Simulation summary

I-copper tungsten sulfide, 2D sheet, 4L by r2SCAN+D3(BJ) -> energy of cleavage 0.38 J m-2
HfSnSe2Te2 in Pm, sheet, 2 layers by r2SCAN+D3(BJ) -> energy of cleavage 0.30 J m-2
ZrSnSe4 in P2/m, no. 10, 2D sheet, 1 monolayer by PBE+D3(BJ) -> energy of cleavage 0.39 J m-2
InGaS2 in R3m, no. 160, 2D sheet, 2L by PET-OMat-S+D3(BJ) (machine-learned potential) -> energy of cleavage 0.31 J m-2
NbWSe4 in Cm, no. 8, 2D sheet, 1 monolayer by PBE+D3(BJ) -> energy of cleavage 0.64 J m-2
BiSbSe3 in R3m, no. 160, 2D sheet, 1 monolayer by PET-OMat-S+D3(BJ) (machine-learned potential) -> energy of cleavage 0.37 J m-2
GeSb2Se2Te2 in R3m, no. 160, 2D sheet, 2L by rVV10 -> energy of cleavage 0.68 J m-2
NbS2 (niobium disulphide) in R-3m, no. 166, 2D sheet, 1 monolayer by PBE+D3(BJ) -> energy of cleavage 0.52 J m-2